First-principles data

fluorite-type zirconium dihydride (ZrH2) by r²SCAN → energy above hull (E_hull) 10 meV per atom, E_coh 4.08 eV atom⁻¹, N(E_F) 0.52 per eV per atom, bare Sommerfeld coefficient 3.66 mJ/(mol K²), mass density 5.61 g/cm³; vs lab value: ZrH2 (I4/mmm): cohesive energy = 4.19 eV per atom; ZrH2 (phase not stated): density = 5.6 g/cm³ (tetragonal)
monoclinic BaP2 (P21/c) by r2SCAN+rVV10 → isochoric molar heat capacity at 50 K 25.5 J/(mol K), isochoric molar heat capacity at 100 K 45.3 J/(mol K), isochoric molar heat capacity at 200 K 62.4 J/(mol K), isochoric molar heat capacity at 298 K 68.4 J/(mol K), isochoric molar heat capacity at 600 K 73.2 J/(mol K), isochoric molar heat capacity at 1000 K 74.1 J/(mol K)
orthorhombic Y2Co2In (Immm) by PBEsol+DMFT → Sommerfeld coefficient 17.490 mJ/(mol K²)
orthorhombic Sc3P2 (Pnma) by r²SCAN → energy above hull (E_hull) 0.0 meV per atom, E_coh 5.20 eV atom⁻¹, N(E_F) 0.51 per eV per atom, bare Sommerfeld coefficient 6.05 mJ/(mol K²), mass density 3.46 g/cm³
Pd21Ge8 (I41/a) by r²SCAN → energy above hull (E_hull) 0.0 meV per atom, E_coh 4.51 eV atom⁻¹, N(E_F) 0.28 per eV per atom, bare Sommerfeld coefficient 19.4 mJ/(mol K²), mass density 10.76 g/cm³; vs lab value: density = 10.92 g/cm³ (Pt8Al21 type)
tetragonal AlRuNi2C (P4/mmm) by PBEsol+DMFT → Sommerfeld coefficient 6.580 mJ/(mol K²)
VFeIrNi (P-1) by PBEsol+DMFT → Sommerfeld coefficient 20.188 mJ/(mol K²)
CrFe4Rh (F-43m) by PBEsol+DMFT → Sommerfeld coefficient 128.10 mJ/(mol K²)
ScTi4Zn5 (P4/mmm) by r²SCAN → energy above hull (E_hull) 34 meV per atom, E_coh 3.27 eV atom⁻¹, N(E_F) 0.36 per eV per atom, bare Sommerfeld coefficient 8.6 mJ/(mol K²), mass density 5.86 g/cm³
tetragonal B2CS (I-42d) by r²SCAN → frequency of the lowest Γ-point optical mode (negative values denote imaginary frequencies) 403.5 cm⁻¹, mean linear expansion coefficient α at 300 K 3.355 ppm/K, linear thermal expansivity normal to the c-axis at 300 K 3.792 ppm/K, α_c at 300 K 2.481 ppm/K, mode-averaged Grüneisen parameter at T = 300 K 0.939, molar heat capacity at constant pressure and 300 K 50.20 J/(mol K)
orthorhombic CdZn2O3 (Cmc21) by a learned potential, harmonic, on a structure that the potential relaxed and DFT didn't → ω_upper/ω_lower of the lowest phonon gap (MLIP, 1 if none) 1.33, MLIP zero-point energy E_ZPE 57.7 meV per atom, vibrational contribution to the entropy at T = 298 K (ML potential) 139.8 J/(mol K)
Sr2Ca (C2/m) by r²SCAN → E_coh 1.89 eV atom⁻¹, N(E_F) 0.50 per eV per atom, bare Sommerfeld coefficient 3.54 mJ/(mol K²), mass density 2.29 g/cm³
trigonal NiRhSn2 (P-3m1) by r²SCAN → energy above hull (E_hull) 22 meV per atom, E_coh 4.49 eV atom⁻¹, N(E_F) 0.43 per eV per atom, bare Sommerfeld coefficient 4.08 mJ/(mol K²), mass density 9.16 g/cm³, formation energy per atom including spin-orbit coupling -0.334 eV atom⁻¹
hexagonal La3Y2Ge3 (P63/mcm) by r²SCAN → energy above hull (E_hull) 50 meV per atom, E_coh 4.79 eV atom⁻¹, N(E_F) 0.60 per eV per atom, bare Sommerfeld coefficient 11.44 mJ/(mol K²), mass density 5.95 g/cm³
hexagonal AlAs2O6 (P63) by r2SCAN, harmonic → upper edge divided by lower edge of the lowest-frequency gap in the r2SCAN phonon spectrum (set to 1 without a gap) 1.27, zero-point energy E_ZP from r2SCAN phonons 81.9 meV per atom, vibrational entropy S_vib at 298 K (r2SCAN) 153.0 J/(mol K)
triclinic Cs2Al2O(AsO4)2 (P-1) by r²SCAN → vibrational entropy S_vib at T = 50 K 58 J/(mol K), vibrational entropy S_vib at T = 100 K 135 J/(mol K), vibrational entropy S_vib at T = 200 K 261 J/(mol K), vibrational entropy S_vib at T = 298 K 360 J/(mol K), vibrational entropy S_vib at T = 600 K 574 J/(mol K), vibrational entropy S_vib at T = 1000 K 753 J/(mol K)
CrRu2 (I4/mmm) by PBEsol+DMFT → Sommerfeld coefficient 13.638 mJ/(mol K²)
melt-quenched amorphous SnO2–ZnO–Ga2O3 (80.8 mol% SnO2, 15.5 mol% ZnO, 3.6 mol% Ga2O3) by r2SCAN+rVV10 (remark: a learned potential made the glass) → vibrational entropy at 300 K 2.41 k_B per atom, vibrational zero-point energy 67.8 meV per atom
orthorhombic Nb2TiMo3 (Cmm2) by PBEsol+DMFT → Sommerfeld coefficient 18.330 mJ/(mol K²)
RbBeF3 (P212121) by r²SCAN → vibrational entropy S_vib at T = 50 K 23.0 J/(mol K), vibrational entropy S_vib at T = 100 K 54.0 J/(mol K), vibrational entropy S_vib at T = 200 K 102.0 J/(mol K), vibrational entropy S_vib at T = 298 K 138.0 J/(mol K), vibrational entropy S_vib at T = 600 K 212.5 J/(mol K), vibrational entropy S_vib at T = 1000 K 273.0 J/(mol K)
tetragonal Ti5ZnSi2 (I4/mmm) by PBEsol+DMFT → Sommerfeld coefficient 20.416 mJ/(mol K²)
orthorhombic CaNiGe2 (Cmcm) by PBEsol+DMFT → Sommerfeld coefficient 4.064 mJ/(mol K²)
triclinic Sn(IO3)4 (tin(IV) iodate) (P-1) by r2SCAN+rVV10 → vibrational entropy S_vib at T = 50 K 46 J/(mol K), vibrational entropy S_vib at T = 100 K 129 J/(mol K), vibrational entropy S_vib at T = 200 K 279 J/(mol K), vibrational entropy S_vib at T = 298 K 398 J/(mol K), vibrational entropy S_vib at T = 600 K 651 J/(mol K), vibrational entropy S_vib at T = 1000 K 857 J/(mol K)
tetragonal LaPdPtIn2 (P4/nmm) by r²SCAN → energy above hull (E_hull) 56 meV per atom, E_coh 4.54 eV atom⁻¹, N(E_F) 0.64 per eV per atom, bare Sommerfeld coefficient 7.55 mJ/(mol K²), mass density 9.74 g/cm³, formation energy per atom including spin-orbit coupling -0.827 eV atom⁻¹